With PBE, we obtain for Hg9Ni4La11 in Cmmm a unit cell volume of 1281 Å³, a number of atoms in the cell of 48 and a volume per atom of 26.68 Å³.

Calculations on ReMoS4 in Pmma with PBE+D3(BJ) yield a unit cell volume of 204.2 Å³, a number of atoms in the cell of 12 and a volume per atom of 17.02 Å³.

With SevenNet-l3i5+D3(BJ) (machine-learned potential), we obtain for AgSO3 (silver dithionate) in C2/m a unit cell volume of 307.0 Å³ and a number of formula units Z of 4.

With r2SCAN, we obtain for ZrAl2O5 in Cmcm a unit cell volume of 356.7 Å³ and a number of formula units Z of 4.

Calculations on Cu2BiAgF8 in I422 with r2SCAN yield a unit cell volume of 322.3 Å³ and a number of formula units Z of 2.

With r2SCAN+U, we obtain for Ni2Mg3CuO6 in Cm a unit cell volume (24 atoms) of 223.2 Å³.

With r2SCAN, we obtain for PbBiO2Br (lead bismuth oxybromide) in P3m1 a unit cell volume of 107.4 Å³ and a number of atoms in the cell of 5.

With PET-OMat-S (machine-learned potential), we obtain for Ni2PtFe in Pmma a unit cell volume (8 atoms) of 99.40 Å³.